formula & space group & system & theory & remark & result \\
\hline
Ni$_{2}$FeGe & P4/mmm, no. 123 & - & DFT (r2SCAN) & - & worst-axis resistivity scaling figure of merit ρ$_{0}$ × λ 53.3 ×10⁻¹⁶ Ω m² \\
2H-LaBr2 & P63/mmc & - & r2SCAN+rVV10 & - & G-modulus 11.9 GPa; Young modulus 30.0 GPa; ν 0.26; theoretical density 4.93 g/cm³; B 19.4 GPa; universal elastic anisotropy (A$_{U}$) 1.2 \\
ordered Ta$_{0.25}$Nb$_{0.75}$W & Pmmm, no. 47 & - & DFT (r2SCAN) & - & elastic constant C$_{11}$ 380 GPa; elastic constant C$_{12}$ 177 GPa; elastic constant C$_{13}$ 177 GPa; elastic constant C$_{22}$ 342 GPa; elastic constant C$_{23}$ 218 GPa; elastic constant C$_{33}$ 343 GPa \\
ordered Cd$_{0.25}$Zn$_{0.75}$Se & P$\bar{4}$m2, no. 115 & holes in the valence band & HSE06 with spin–orbit coupling & - & thermopower at 600 K for a doping level of 1e+18 cm⁻³ 598 μV K⁻¹; thermopower at 600 K for a doping level of 1e+19 cm⁻³ 402 μV K⁻¹; thermopower at 600 K for a doping level of 1e+20 cm⁻³ 218 μV K⁻¹; thermopower at 600 K for a doping level of 1e+21 cm⁻³ 72 μV K⁻¹ \\
CaGa5 & Immm & - & DFT (r2SCAN) & - & nearest-neighbour spacing d(Ga–Ga) 2.65 angstrom; first-neighbor distance r(Ca–Ga) 3.08 angstrom \\
Zn$_{2}$GaPN$_{4}$ & I$\bar{4}$, no. 82 & - & hybrid DFT (HSE06) & - & computed direct gap E$_{g}$^dir 4.41 eV; computed E$_{gap}$ with SO coupling 3.85 eV; theoretical density 5.62 g/cm³; E$_{hull}$ (compound itself excluded from the hull) 15 meV atom⁻¹ \\
Mg$_{3}$WN$_{4}$ & Pmn2$_{1}$, no. 31 & point defect W$_{\mathrm{N}}$, site 2a at 0 0.83 0.14, in the growth that favours it most & r2SCAN with HSE06 band edges & further charges may be stable & E$_{form}$ at the VBM (q = +1) 4.84 eV; E$_{form}$ at the VBM (q = 0) 8.49 eV; E$_{form}$ at the VBM (q = -1) 11.73 eV; E$_{form}$ at the VBM (q = -2) 15.76 eV; E$_{form}$ at the VBM (q = -3) 20.42 eV \\
InPSb (Sb fraction 0.3125)/AlGaSb (Al fraction 0.5) heterostructure, strained to GaSb (001) & - & - & HSE06 with spin–orbit coupling & - & valence band offset ΔE$_{v}$ (positive if lower in Al$_{0.5}$Ga$_{0.5}$Sb) -0.238 eV; computed bandgap of Al$_{0.5}$Ga$_{0.5}$Sb 1.184 eV \\
CaMg$_{4}$Sn$_{3}$ & P4/mmm, no. 123 & - & DFT (r2SCAN) & - & mean Bader atomic volume of calcium 17.5 Å³; mean Bader atomic volume of magnesium 8.0 Å³; mean Bader atomic volume of tin 54.3 Å³ \\
V2CrRuN4 & P3m1 & -3.6% uniaxial strain along [1-100] & DFT (r2SCAN) & - & mean lateral strain ε$_{lat}$ 0.881 % \\
LiNbO3-type lead nickelate & - & - & DFT (r2SCAN) & - & crystal elongation from the Wulff construction 1; ECS flatness 1.15; dominant facet family's share of the equilibrium crystal shape (ECS) area 31 %; average surface energy of the equilibrium crystal shape 1.005 J/m2; formation energy at a particle size of 5 nm -0.984 eV per atom; Wadell sphericity of the Wulff polyhedron 0.95 \\
SrLa$_{2}$O$_{4}$ & Fd$\bar{3}$m, no. 227 & - & DFT (r2SCAN) & - & lowest ω$_{opt}$(Γ) (< 0 if imaginary) 60.93 1/cm \\